Calculated properties

r2SCAN gives MgAu4Zn2In in R-3m a unscreened plasma energy of free electrons of 8.34 eV, a least unscreened plasma energy over polarisations of 8.07 eV, a plasmonic quality −ε1/ε2 at 633 nm of 1.0, a sunlight absorbed by an opaque piece of 18 %, a daylight through a 10 nm film of 17 % and a width of hyperbolic range of 0.00 eV.
r2SCAN gives Al5Ni2Sc in No. 139 a unscreened plasma energy of free electrons of 5.22 eV, a least unscreened plasma energy over polarisations of 4.02 eV, a lowest plasmon of 16.63 eV, a sunlight absorbed by an opaque piece of 41 %, a daylight through a 10 nm film of 25 % and a width of hyperbolic range of 0.00 eV.
r2SCAN predicts that SnAu8Ca3 in No. 160 has a unscreened plasma energy of free electrons of 3.04 eV, a least unscreened plasma energy over polarisations of 2.93 eV, a lowest plasmon of 9.30 eV, a plasmonic quality −ε1/ε2 at 633 nm of 0.73, a sunlight absorbed by an opaque piece of 33 % and a daylight through a 10 nm film of 33 %.
r2SCAN predicts that BiGa2Zn2 in No. 139 has a unscreened plasma energy of free electrons of 8.27 eV, a least unscreened plasma energy over polarisations of 5.93 eV, a lowest plasmon of 13.27 eV, a plasmonic quality −ε1/ε2 at 633 nm of 1.2, a sunlight absorbed by an opaque piece of 17 % and a daylight through a 10 nm film of 9 %.
r2SCAN gives PdSc3O in No. 63 a unscreened plasma energy of free electrons of 2.71 eV, a least unscreened plasma energy over polarisations of 1.78 eV, a lowest plasmon of 8.60 eV, a plasmonic quality −ε1/ε2 at 633 nm of 0.45, a sunlight absorbed by an opaque piece of 47 % and a daylight through a 10 nm film of 43 %.
r2SCAN predicts that TiNiPt2 in I4/mmm has a unscreened plasma energy of free electrons of 4.06 eV, a least unscreened plasma energy over polarisations of 3.77 eV, a lowest plasmon of 10.93 eV, a sunlight absorbed by an opaque piece of 40 %, a daylight through a 10 nm film of 9 % and a width of hyperbolic range of 0.00 eV.
r2SCAN gives BaZn in Pm-3m a unscreened plasma energy of free electrons of 4.95 eV, a lowest plasmon of 3.50 eV, a width of clear window above plasmon of 0.00 eV, a plasmonic quality −ε1/ε2 at 633 nm of 0.21, a sunlight absorbed by an opaque piece of 35 % and a daylight through a 10 nm film of 32 %.
r2SCAN gives AlMg3Ca4 in No. 123 a unscreened plasma energy of free electrons of 4.92 eV, a least unscreened plasma energy over polarisations of 4.49 eV, a lowest plasmon of 10.38 eV, a plasmonic quality −ε1/ε2 at 633 nm of 0.63, a sunlight absorbed by an opaque piece of 32 % and a daylight through a 10 nm film of 38 %.